DFT results

Task: estimate the r²SCAN with HSE06 band edges result for CoSi on ZnS(110) (remark: this method failed a lab check: a barrier's change between two contacts on one III–V crystal; this method failed a lab check: a barrier's change between two nitrides or other such compounds on Si or Ge).
Answer: φ_Bn 1.41 eV and φ_Bp 1.95 eV

Task: estimate the r²SCAN with HSE06 band edges result for ErSi on BeTe(110) (remark: this method failed a lab check: a barrier's change between two contacts on one III–V crystal; this method failed a lab check: a barrier's change between two nitrides or other such compounds on Si or Ge; 4f levels left out).
Answer: φ_Bn 1.34 eV and φ_Bp 1.06 eV

Task: estimate the r²SCAN with HSE06 band edges result for Sb on CdTe(110) (remark: this method failed a lab check: a barrier's change between two contacts on one III–V crystal; this method failed a lab check: a barrier's change between two nitrides or other such compounds on Si or Ge).
Answer: φ_Bn 0.39 eV and φ_Bp 0.85 eV
Experiment gives Sb on CdTe a Schottky barrier for electrons of 0.76 eV (300 K, n-type; average where reported values spread) and a Schottky barrier for holes of 0.97 eV.

Q: What does r²SCAN with HSE06 band edges give for VPt3 on SiGe(110) (remark: this method failed its lab check)?
A: The φ_Bn is 0.89 eV and the φ_Bp is 0.15 eV.

Q: What does r²SCAN+rVV10 with HSE06 band edges give for monolayer ZrNCl on a TaSe2 electrode (remark: this method failed a lab check: a barrier's change between two contacts, against spectra)?
A: The φ_Bn is 0.976 eV and the φ_Bp is 1.91 eV.

Task: estimate the r²SCAN with HSE06 band edges result for Os on GaN(000-1) (remark: this method failed its lab check).
Answer: φ_Bn 1.21 eV and φ_Bp 1.94 eV

Q: What does r²SCAN+rVV10 with HSE06 band edges give for tetragonal TiGa3(001) on cubic KZnF3(100) (remark: this method failed a lab check: a barrier's change between two metals on one substrate)?
A: The φ_Bn is 2.02 eV and the φ_Bp is 4.35 eV.

Task: estimate the r²SCAN+rVV10 with HSE06 band edges result for hexagonal Ti3AlC2(0001) on hexagonal AlN(0001)A (remark: this method failed a lab check: a barrier's change between two metals on one substrate).
Answer: φ_Bn 2.90 eV and φ_Bp 2.74 eV

Q: What does HSE06 give for Y in place of Co at the interface of CoSi2(001) on Si(001), sevenfold (1.69×10¹⁴ per cm²) (remark: another sort of site lies lower; a lone dopant may differ; an idealized interface; the same calculation in r2SCAN failed its lab check)?
A: The n-type SBH is 0.26 eV and the hole Schottky barrier height is 0.89 eV.

Q: What does r²SCAN with HSE06 band edges give for VB2 on GaAs(001) (remark: this method failed its lab check)?
A: The φ_Bn is 0.73 eV and the φ_Bp is 0.49 eV.

Q: What does r²SCAN+rVV10 with HSE06 band edges give for P6/mmm SrPd5(11-21) on Cmc21 Si2N2O(110) (remark: this method failed a lab check: a barrier's change between two metals on one substrate)?
A: The φ_Bn is 4.08 eV and the φ_Bp is 2.57 eV.

Task: estimate the r²SCAN with HSE06 band edges result for V3Si on AlGaSb2(001) (remark: this method failed a lab check: a barrier's change between two contacts on one III–V crystal; this method failed a lab check: a barrier's change between two nitrides or other such compounds on Si or Ge).
Answer: φ_Bn 0.51 eV and φ_Bp 0.34 eV

Task: estimate the r²SCAN with hybrid band edges result for amorphous Y0.7Ta0.3O1.31N0.33 on monolayer MoS2 (remark: a learned potential made the glass; this method failed its lab check).
Answer: conduction band offset (barrier for electrons) 3.009 eV

Task: estimate the r²SCAN+rVV10 with HSE06 band edges result for hexagonal Hf5Ge3(10-10) on hexagonal WSe2(0001) (remark: this method failed a lab check: a barrier's change between two metals on one substrate).
Answer: φ_Bn 0.49 eV and φ_Bp 0.92 eV

Task: estimate the r²SCAN+rVV10 with HSE06 band edges result for the Os(0001)/WO3(010) interface.
Answer: φ_Bn 0.07 eV

Task: estimate the r²SCAN with HSE06 band edges result for NbPtSi on AlGaSb2(001) (remark: this method failed its lab check).
Answer: φ_Bn 0.55 eV and φ_Bp 0.29 eV

Task: estimate the r²SCAN+rVV10 with HSE06 band edges result for Mo(110) on Nb2O5(110) (B-type pentoxide structure).
Answer: φ_Bn 0.405 eV

Task: estimate the r²SCAN+rVV10 with HSE06 band edges result for P63/mmc Ti2AlC(0001) on I-42m Cu2WS4(001) (remark: this method failed a lab check: a barrier's change between two metals on one substrate).
Answer: φ_Bn 0.63 eV and φ_Bp 1.67 eV

Q: What does r²SCAN+rVV10 with HSE06 band edges give for cubic Cs(110) on hexagonal LaBr3(10-10) (remark: this method failed a lab check: a barrier's change between two metals on one substrate)?
A: The φ_Bn is 0.539 eV and the φ_Bp is 3.86 eV.

Task: estimate the r²SCAN with HSE06 band edges result for CoSn2 on AlAs(110) (remark: this method failed its lab check).
Answer: φ_Bn 0.80 eV and φ_Bp 1.20 eV

Q: What does r²SCAN+rVV10 with HSE06 band edges give for trigonal PtSe2(0001) on orthorhombic Cu2CdGeS4(010) (remark: this method failed a lab check: a barrier's change between two metals on one substrate)?
A: The φ_Bn is 0.934 eV and the φ_Bp is 0.763 eV.

Task: estimate the r²SCAN+rVV10 with HSE06 band edges result for P-6m2 NbN(10-10) on I4/mmm Cs2HgO2(001) (remark: this method failed a lab check: a barrier's change between two metals on one substrate).
Answer: φ_Bn 2.65 eV and φ_Bp 0.76 eV

Q: What does r²SCAN+rVV10 with HSE06 band edges give for cubic Au(110) on orthorhombic Sr2GeSe4(100), fit 4 (remark: this method failed a lab check: a barrier's change between two metals on one substrate)?
A: The φ_Bn is 0.627 eV and the φ_Bp is 2.01 eV.

Q: What does r²SCAN+rVV10 with HSE06 band edges give for cubic LaPd3(110) on tetragonal InGaP2(100) [zincblende (110)] (remark: this method failed a lab check: a barrier's change between two metals on one substrate)?
A: The φ_Bn is 1.06 eV and the φ_Bp is 0.724 eV.